With DFT-r2SCAN, we obtain for germanium oxide [I-42d] a shear modulus of 19.1 GPa, a Young's modulus of 46.8 GPa, a Poisson ratio of 0.22, a density of 3.62 g/cm³, a hydrostatic bulk modulus of 27.5 GPa and a universal anisotropy index of 0.90. Measurements on GeO2 (amorphous) find a Poisson's ratio of 0.21 and a density of 3.64 g/cm³. Measurements on GeO2 (amorphous, glass) find a Young's modulus of 43.3 GPa. Measurements on GeO2 (amorphous, vitreous) find a shear modulus of 18.1 GPa (298 K). Measurements on GeO2 (argutite, P42/mnm) find a bulk modulus of 258 GPa (isothermal).